Compound & Space group & System & Theory & Remark & Result \\
\hline
MgAl2O4 & R3m & - & r2SCAN meta-GGA & - & mean Bader atomic volume of magnesium 4.9 Å^3; mean Bader atomic volume of aluminum 3.2 Å^3; mean Bader atomic volume of oxygen 13.7 Å^3 \\
BaSnS3 & Pnma, #62 & (001) face, outermost layer a half layer of S, subsurface Sn, S, Ba, S, S, Ba, S, Sn and 2 S, from the bulk band edges & HSE06 hybrid DFT & - & surface ionization potential 6.60 eV \\
Ti2PtCuGa2 & P-6m2, #187 & - & r2SCAN meta-GGA & - & plasma frequency ω_p 3.74 eV; v_F,rms 4.50 ×10⁵ m/s; interconnect figure of merit ρλ 16.6 ×10⁻¹⁶ Ω m²; min. plasma freq. 3.01 eV; largest intraband plasma frequency 4.88 eV; product of bulk resistivity and mean free path (ρ_0λ) along the optimal axis 10.4 ×10⁻¹⁶ Ω m² \\
β-Si3N4 & - & magnesium dopant on a silicon site adjacent to an oxygen dopant on a nitrogen site & r2SCAN meta-GGA & the host may rearrange around Mg_Si–O_N(-3); the host may rearrange around O_N(-1) & pairing energy for (Mg_Si–O_N)′′′ from Mg_Si′′ + O_N′ (> 0 is attractive) -0.50 eV \\
Ir2NbGa & I4/mmm, #139 & - & r2SCAN meta-GGA & - & average Ir Bader charge -1.02 e; average Nb Bader charge 1.54 e; average Ga Bader charge 0.50 e \\
PtCu4Au & Pmmm, #47 & - & r2SCAN meta-GGA & - & DOS(E_F) 0.29 per eV per atom \\
Ba4Sr2Au & C2/m, #12 & - & r2SCAN meta-GGA & - & elastic tensor component C46 -0.2 GPa \\
melt-quenched amorphous Si-Al-Y-O-N (cation ratio Si:Al:Y = 54:24:22, N/(N+O) = 0.05) & - & - & r2SCAN+rVV10 & a learned potential made the glass & harmonic specific heat at 500 K 0.810 kJ/(kg K); harmonic specific heat at 600 K 0.855 kJ/(kg K) \\
Y4AlTe & Pnma & - & r2SCAN meta-GGA & - & D(E_F) with spin-orbit interaction 0.70 per eV per atom \\
Ba2Au6GaGe & Immm, #71 & - & r2SCAN meta-GGA & - & absolute value of eQV_zz/h at the gallium nucleus 16.1 MHz; highest Ga NQR frequency 8.24 MHz; EFG tensor eigenvalue V_zz for Ge -2.57 ×10²¹ V/m²; absolute value of eQV_zz/h at the germanium nucleus 12.2 MHz; highest Ge NQR frequency 2.01 MHz \\
CrCoRuGa & F-43m, #216 & - & HSE06 hybrid DFT & - & calculated E_g^dir 0.49 eV \\
W2MoTe2Se4 & P-6m2, #187 & - & HSE06 hybrid DFT & - & calculated E_g^dir 1.25 eV; calculated E_g^SOC 1.06 eV; calculated spin-orbit-corrected direct band-gap energy 1.06 eV \\
LaCoTeO6 & P312, #149 & - & r2SCAN+U & - & u_rms,∥c(La, 298 K) 0.063 Å; root mean square atomic displacement (La, ⊥ c, 298 K) 0.082 Å; u_rms,∥c(Co, 298 K) 0.068 Å; root mean square atomic displacement (Co, ⊥ c, 298 K) 0.057 Å; u_rms,∥c(Te, 298 K) 0.064 Å; root mean square atomic displacement (Te, ⊥ c, 298 K) 0.056 Å \\
Mg2Rh5NiB2 & P4/mbm, #127 & neutral vacancy on the magnesium sublattice, 40-atom cell & HSE06 hybrid DFT & doubtful & total magnetization of the cell 5.823 μ_B; largest on-site spin moment 1.321 μ_B \\
LiTiO2 & Fddd, #70 & - & r2SCAN+U shifted to the HSE06 gap & - & refractive index n_a at 589 nm 2.53; refractive index at 589 nm for light polarized along b 2.64; refractive index for 589 nm light polarised parallel to the c-axis 2.32 \\
SrMg10Zn2 & Fmmm & - & r2SCAN meta-GGA & - & width of the hyperbolic frequency range 0.00 eV; average interband ε₂ between 800 and 2500 nm 62 \\